Calculated properties

At the RPBE level, Mn2P in P-62m shows a unit cell volume of 108.3 Å³ and a number of atoms in the cell of 9.
According to HSE06 hybrid DFT, LaY3Se8 in Cm has a cell volume V of 658.5 Å³ and a number of formula units Z of 2.
According to r2SCAN meta-GGA, Nd3BeAlSe3S4 in P6_3mc has a unit cell volume (24 atoms) of 556.8 Å³ and a volume per atom of 23.20 Å³.
At the revPBE+D3 level, Heusler Rh2CuSn in Fm-3m shows a cell volume (Z = 4) of 227.8 Å³.
At the r²SCAN+D3(BJ)-ATM level, TaNb2Si2C5 in P3m1 shows a unit cell volume of 125.7 Å³ and a number of atoms in the cell of 10.
According to SevenNet-0 (machine-learned potential), CsCa2O6I in R3 has a unit cell volume (hexagonal axes, Z = 3) of 496.0 Å³.
According to PBE+D3, rocksalt NaI has a volume of the unit cell (Z = 4) of 257.2 Å³.
At the DFT (PBE) level, HfZrTi2Si8 in Cm shows a conventional cell volume (24 atoms) of 371.6 Å³.
At the HSE06 hybrid DFT level, CuGaSiSe4 in I-4 shows a unit cell volume (14 atoms) of 330.4 Å³.
According to r2SCAN meta-GGA, Sc3Al2GaN6 in P3m1 has a unit-cell volume (12 atoms) of 150.3 Å³ and a volume per atom of 12.53 Å³.
At the DFT (PBE) level, Na3Sb in Cmcm shows a unit cell volume of 485.0 Å³, a number of atoms in the cell of 16 and a volume per atom of 30.31 Å³.
According to MACE-MPA-0 (machine-learned potential), Na2MnSnSe4 in I-4 (remark: doubtful: it relaxed to a cell whose proportions differ from the given one's by over 8%) has a volume of the unit cell of 480.6 Å³, a number of atoms in the cell of 16 and a volume per atom of 30.04 Å³.